compound & symmetry & case & lab value & method & E$_{form}$ [eV atom⁻¹] \\
\hline
Fe2P-type dinickel phosphide & - & - & formation enthalpy -184.9 kJ/mol, or -0.6388 eV/atom (hexagonal, 298 K) & r2SCAN & -0.49 \\
C17H15BrO & P-1 & - & - & r2SCAN+rVV10 & -0.07 \\
Ta$_4$GaC$_3$ & P6$_3$/mmc & no spin & - & r2SCAN & -0.66 \\
Zr3CTe & Cmcm & - & - & r2SCAN & -0.90 \\
Hf$_2$Ti$_3$Ge$_4$ & P2$_1$/c & - & - & r2SCAN+rVV10 & -0.85 \\
Ba$_{12}$Zn$_6$In & Im$\bar{3}$ & - & - & r2SCAN & -0.16 \\
TiV$_2$O$_6$ & P4$_2$/mnm & - & - & r2SCAN+U & -2.73 \\
tin diselenide & P6$_3$/mmc & - & SnSe2 (P-3m1): formation enthalpy -121.34 kJ/mol, or -0.41919 eV/atom & r2SCAN+D3(BJ) & -0.17 \\